First-principles data

According to DD-RSH-CAM, antisite selenium on the molybdenum sublattice in 3R-molybdenum sulfoselenide has a transition level ε(0/−1) measured from the VBM of 0.53 eV, a transition level ε(0/−1) measured down from the CBM of 0.81 eV, a transition level ε(−1/−2) measured from the VBM of 1.21 eV and a transition level ε(−1/−2) measured down from the CBM of 0.13 eV.